DFT results

Calculations on NaCuSe (P4/nmm, no. 129) with DFT (r2SCAN) yield a conventional cell volume of 111.5 Å³ and a number of formula units Z of 2.